{"formula": "rhombohedral ordered Ba0.5Sr0.25Ca0.25(11-20) surface", "sg": "R3m, rhombohedral", "case": "slab thickness = 6.2 Å", "xc": "r²SCAN", "mean nearest-neighbour distance [angstrom]": 4.130, "film thickness measured between the outermost atomic centers [angstrom]": 4.680, "minimum interatomic distance [angstrom]": 3.794}
{"formula": "orthorhombic Y3RhPd2InSn2(110) surface", "sg": "Amm2, orthorhombic", "case": "slab thickness = 7.1 Å", "xc": "r²SCAN", "mean nearest-neighbour distance [angstrom]": 2.768, "film thickness measured between the outermost atomic centers [angstrom]": 6.536, "minimum interatomic distance [angstrom]": 2.632}